DFT results

According to DFT-r2SCAN, tetragonal CoIr$_{9}$Ru$_{2}$ in P4/mmm (+2.4% biaxial strain in the (001) plane, other dimensions held) (remark: doubtful) has a largest atomic spin magnetic moment of 2.213 Bohr magnetons.

At the PBEsol+U level, GdO2 in C2/m shows a largest atomic spin magnetic moment of 6.847 Bohr magnetons.

At the DFT-HSE06 level, Cs2ReF6 in P-3m1 (-1.5% biaxial strain in the (0001) plane) shows a largest atomic spin magnetic moment of 1.551 Bohr magnetons.

According to MS1, FePdSe4 in C2/m (spins up-up-down) has a largest atomic spin magnetic moment of 1.164 Bohr magnetons.

According to DFT-PBEsol, a (001)-oriented surface of tetragonal O$_{6}$Ta$_{2}$Ti in P4$_{2}$/mnm (4.4 Å film) has a largest atomic spin magnetic moment of 0.000 Bohr magnetons.

At the r²SCAN+rVV10 level, monoclinic CrO$_{5}$P in Cc shows a largest atomic spin magnetic moment of 0.846 Bohr magnetons.

At the DFT-r2SCAN level, a neutral Ca vacancy in Ca2NBr in R-3m (28-atom cell) (remark: doubtful) shows a largest atomic spin magnetic moment of 0.418 Bohr magnetons.

According to DFT-PBEsol, Na2LiMoF6 in Fm-3m has a largest atomic spin magnetic moment of 1.857 Bohr magnetons.